{"compound": "Gd₄InIr", "space_group": "F4̄3m", "method": "r²SCAN", "logarithmic derivative of the magnetic moment with respect to volume": 0.07, "modulus of hydrostatic compression [GPa]": 64.9}
{"compound": "C₂V₃Zn", "space_group": "P6₃/mmc", "method": "r²SCAN", "logarithmic derivative of the magnetic moment with respect to volume": 24.0, "modulus of hydrostatic compression [GPa]": 192}
{"compound": "Co₄P₂Zr", "space_group": "P4₂/mnm", "method": "r²SCAN", "logarithmic derivative of the magnetic moment with respect to volume": 2.35, "modulus of hydrostatic compression [GPa]": 201}
{"compound": "Ru₆Ta₅V", "space_group": "Immm", "method": "r²SCAN", "logarithmic derivative of the magnetic moment with respect to volume": 5.42, "modulus of hydrostatic compression [GPa]": 255}
{"compound": "GdIrIn", "space_group": "P-62m", "method": "r²SCAN", "logarithmic derivative of the magnetic moment with respect to volume": 0.03, "modulus of hydrostatic compression [GPa]": 116}
{"compound": "Mn₂Ni₉V", "space_group": "P4/mmm", "method": "r²SCAN", "logarithmic derivative of the magnetic moment with respect to volume": 0.68, "modulus of hydrostatic compression [GPa]": 201}
{"compound": "Cr₃Ta₄", "space_group": "P6/mmm", "method": "r²SCAN", "logarithmic derivative of the magnetic moment with respect to volume": 17.1, "modulus of hydrostatic compression [GPa]": 179}
{"compound": "Ta3Fe", "space_group": "Pm-3n", "method": "r²SCAN", "logarithmic derivative of the magnetic moment with respect to volume": 2.13, "modulus of hydrostatic compression [GPa]": 193}
{"compound": "L21 Co₂GaZr", "method": "r²SCAN", "logarithmic derivative of the magnetic moment with respect to volume": 1.67, "modulus of hydrostatic compression [GPa]": 152}
{"compound": "MnPS₄", "space_group": "C2/m", "method": "r²SCAN+rVV10", "logarithmic derivative of the magnetic moment with respect to volume": 0.42, "modulus of hydrostatic compression [GPa]": 29.1}
{"compound": "Ba₆S₄Te", "space_group": "Cmcm", "method": "r²SCAN+rVV10", "logarithmic derivative of the magnetic moment with respect to volume": 0.30, "modulus of hydrostatic compression [GPa]": 36.5}
{"compound": "InTa₄Te₈", "space_group": "F4̄3m", "method": "r²SCAN+rVV10", "logarithmic derivative of the magnetic moment with respect to volume": 4.85, "modulus of hydrostatic compression [GPa]": 65.9}
{"compound": "CrO₅Ta", "space_group": "Pnma", "method": "r²SCAN+U", "logarithmic derivative of the magnetic moment with respect to volume": 0.80, "modulus of hydrostatic compression [GPa]": 127}
{"compound": "GaNb₆V", "space_group": "Pm3̄", "method": "r²SCAN", "logarithmic derivative of the magnetic moment with respect to volume": 4.17, "modulus of hydrostatic compression [GPa]": 171}
{"compound": "AuCoNSr₂", "space_group": "P4/mmm", "method": "r²SCAN", "logarithmic derivative of the magnetic moment with respect to volume": 1.06, "modulus of hydrostatic compression [GPa]": 66.6}
{"compound": "NbNi₄Ti₅", "space_group": "P4/mmm", "method": "r²SCAN", "logarithmic derivative of the magnetic moment with respect to volume": 2.39, "modulus of hydrostatic compression [GPa]": 158}